Simulation summary

Q: What does r2SCAN+rVV10 give for Rb6BaBr8 in Fm-3m?
A: The E_above_hull is 37 meV/atom, the atomisation energy per atom is 3.33 eV per atom and the volumetric mass density is 3.32 g/cm3.

Q: What does r2SCAN+U give for monoclinic Li$_3$NiIn$_2$O$_6$ in C2/m?
A: The E_above_hull is 47 meV/atom and the volumetric mass density is 5.58 g/cm3.